Computed values

Na2ZnSi3O8 (P21) | r²SCAN | powder d: 0.13 pm/V | largest d with pump and harmonic polarised alike: 0.22 pm/V | Miller ratio: 0.040 pm/V
RbSbB<sub>2</sub>O<sub>6</sub> (No. 9) | r²SCAN | powder d: 0.64 pm/V | largest d with pump and harmonic polarised alike: 0.98 pm/V | Miller ratio: 0.095 pm/V
half-Heusler TiPtGe | r²SCAN | powder d: 11.0 pm/V | largest d with pump and harmonic polarised alike: 15.0 pm/V | refractive index: 4.177 | Miller ratio: 0.002 pm/V